Calculated properties

At the r2SCAN level, AlAgTeSe (I2₁2₁2₁) shows a mean electron mass of 0.16 m_e.
At the r2SCAN+rVV10 level, Al₃MnPS₄ (P3m1) shows a volume of 19.8 Å³/atom.